First-principles data

## Nd2NiB10 (space group Pbam)
r²SCAN results
elastic constant C11: 372 GPa
elastic constant C12: 135 GPa
elastic constant C13: 55.5 GPa
elastic constant C22: 384 GPa
elastic constant C23: 49.1 GPa
elastic constant C33: 490 GPa

## NaCuUTe3 (space group Cmcm)
r2SCAN+rVV10 results
V/N: 29.1 A^3/atom

## HoZrSb (103) surface (space group I4/mmm), Zr termination above Sb and, on the other side, Sb termination above Ho
r2SCAN+rVV10 results
mean specific surface energy: 1.62 J/m^2
tensile surface stress averaged over both faces and all in-plane directions: 1.1 N/m

## PbTe3 (space group I4/mmm)
HSE06 results
theoretical fundamental gap including spin–orbit effects: 0.00 eV

## Sr2BiSbO6 (space group Pn-3)
r²SCAN results
E_hull: 41 meV per atom
atomization energy per atom: 4.75 eV atom⁻¹
ρ: 6.71 g/cc
heat of formation with spin-orbit effects included: -2.144 eV atom⁻¹

## CuGeSiP3 (space group Cc)
r²SCAN results
theoretical smallest valence-to-conduction band separation at the same k-point: 0.83 eV
theoretical fundamental gap including spin–orbit effects: 0.29 eV

## chalcopyrite CuAlSe2, As_Cu, As doping level: 25%
HSE06 results
theoretical maximum bandgap in the neighbourhood of the Fermi energy: 1.373 eV
theoretical highest occupied to lowest unoccupied eigenvalue gap: 1.373 eV
measured: undoped CuAlSe2 (chalcopyrite, I-42d): band gap 2.7 eV (direct)

## Sr3(BO3)2 (space group R-3c)
r²SCAN results
explicit (electron-phonon) part of the temperature derivative of the energy gap at room temperature: -1.16 meV/K
electron-phonon zero-point renormalization of the band gap (fixed lattice): -596 meV
vibrational correction to the static bandgap at room temperature without lattice expansion: -805 meV

## Ca2NiRuGe2 (space group P-4m2)
r²SCAN results
absorption cross section per unit volume of a small sphere in water from 400 to 700 nm: 20 μm²/μm³
absorption cross section per unit volume of a small sphere in water from 700 to 1350 nm: 6.1 μm²/μm³

## c-BN, B 1s level, reference: ZrB2, in space group 191
r²SCAN results
binding energy relative to the valence band maximum: 188.78 eV
XPS chemical shift: 0.88 eV
initial-state core-level shift: -1.01 eV
screening correction to the initial-state core-level shift: 1.90 eV

## non-crystalline B7Co86Zr7
r²SCAN results
remark: a learned potential made the glass
harmonic phonon specific heat at 100 K: 0.228 kJ/(kg K)
harmonic phonon specific heat at 150 K: 0.308 kJ/(kg K)
harmonic phonon specific heat at 200 K: 0.350 kJ/(kg K)
harmonic phonon specific heat at 250 K: 0.375 kJ/(kg K)
harmonic phonon specific heat at room temperature: 0.390 kJ/(kg K)
harmonic phonon specific heat at 400 K: 0.407 kJ/(kg K)

## Zr2AlC (space group R-3m)
MACE-MPA-0 (machine-learned potential) results
V/N: 17.1 A^3/atom

## ordered AgTe0.5S1.5 (space group Cc)
r2SCAN + SOC results
undoped Seebeck coefficient at 900 K: -426 uV/K

## P63/mmc CrSb(10-11) on P6222 CrSi2(10-10)
r2SCAN+rVV10 results
closest atomic contact across the interface: 2.39 angstrom

## BiRh2Te2 (space group P63/mmc)
r2SCAN+rVV10 results
perceptual lightness L*: 81
CIELAB a*: -1
colour coordinate b*: 6
CIELAB chroma C*: 6

## CuAl2Se3Cl (space group Cm)
HSE06 results
theoretical band gap E_g: 2.52 eV